Calculated properties

formula	space group	system	functional	remark	result
monoclinic NbTi<sub>3</sub>Hf<sub>2</sub>N<sub>6</sub>	No. 12	-	PBEsol	-	Allen–Dynes logarithmic average frequency 25.4 meV; London magnetic penetration depth of the defect-free crystal 43 nm; coherence length ξ of the defect-free superconductor 28 nm; superconducting gap variation over the Fermi surface 36 %; twice the first moment of the Eliashberg function α²F(ω) 1193 meV²
monoclinic PuS<sub>3</sub>	No. 11	-	r²SCAN+rVV10	-	total magnetic moment per atom 1.00 μB per atom
orthorhombic Ir<sub>2</sub>Zr<sub>3</sub>Si<sub>3</sub>	No. 63	-	r2SCAN	-	Zr 4d electron count per atom (filled states) 3.1; occupied Zr 4d band centre relative to E<sub>F</sub> -2.32 eV; Ir 5d electron count per atom (filled states) 8.1; occupied Ir 5d band centre relative to E<sub>F</sub> -3.60 eV; Si 3p electron count per atom (filled states) 2.9; occupied Si 3p band centre relative to E<sub>F</sub> -3.93 eV
orthorhombic Nb<sub>2</sub>MgN<sub>4</sub>	No. 46	-	r2SCAN	-	E<sub>f</sub> -1.13 eV atom⁻¹
tetragonal Ga<sub>2</sub>Sc<sub>4</sub>O (001) surface	No. 139	-	r2SCAN	on (001), next to Sc	H<sub>2</sub> dissociation barrier relative to the adsorbed molecule at the r2SCAN level 0.47 eV; E<sub>a</sub>(H<sub>2</sub>(g) dissociative adsorption, r2SCAN) 0.225 eV; energy of the H<sub>2</sub> dissociation transition state with the r2SCAN functional 0.22 eV
tetragonal Ga<sub>2</sub>Zr	No. 141	-	r2SCAN	-	real part of the dielectric function at 633 nm 5.4; imaginary part of the relative permittivity at 633 nm 22
triclinic C<sub>11</sub>H<sub>8</sub>Cl<sub>3</sub>HgN<sub>3</sub>O	No. 2	-	r²SCAN+rVV10	-	Hg 5d electron count per atom (filled states) 9.9; mercury 5d band centre (filled states only, valence band top at zero) -6.35 eV; C 2p electron count per atom (filled states) 2.6; carbon 2p band centre (filled states only, valence band top at zero) -5.24 eV; O 2p electron count per atom (filled states) 4.6; oxygen 2p band centre (filled states only, valence band top at zero) -3.25 eV
double perovskite IrMgGd<sub>2</sub>O<sub>6</sub>	-	-	PBEsol+U	-	ν of the strongest IR band 441 cm^-1; absolute infrared intensity of the most intense band 1001 km/mol; total IR intensity 8009 km/mol; ω<sub>LO</sub>,max 651 cm^-1
orthorhombic IrNiCrW	No. 47	-	r2SCAN	-	reflectance at 450 nm 64 %; reflectance at 550 nm 64 %; reflectance at 633 nm 64 %; reflectance at 650 nm 64 %
rhombohedral AuPd<sub>2</sub>RhMg<sub>4</sub>	No. 166	under uniaxial strain of -2% in the [0001] direction	HSE06	-	cell volume per atom 15.7 Å3/atom
glaserite-type Cs<sub>1.5</sub>Na<sub>0.5</sub>MoO<sub>4</sub> (11-20) surface	-	terminated by 2 O, with Cs<sub>3</sub>NaMo<sub>2</sub>O<sub>4</sub> beneath	r2SCAN	-	E<sub>SS</sub> − E<sub>V</sub> (filled surface states) 0.35 eV; half the trace of the surface stress tensor (tensile positive) 0.2 N/m
YTa4C5	I4/m	-	r2SCAN	-	K<sub>0</sub> 288 GPa